r2SCAN run on rhombohedral GaMo4S8 finished: saturation magnetic polarisation Js = 0.050 T
r2SCAN+U+rVV10 run on triclinic C12H24Ca2N6NiO24 in P-1, no. 2 finished: saturation magnetic polarisation Js = 0.036 T